[r²SCAN+rVV10] two-layer NiPS₃ slab: out-of-plane interlayer stiffness = 58.2 GPa/nm, tangential stiffness = 14.1 GPa/nm, interlayer distance between facing atomic planes = 3.300 angstrom
[r²SCAN+rVV10] two-layer FeCl₂ slab (remark: this method failed a lab check: normal stiffness): out-of-plane interlayer stiffness = 46.9 GPa/nm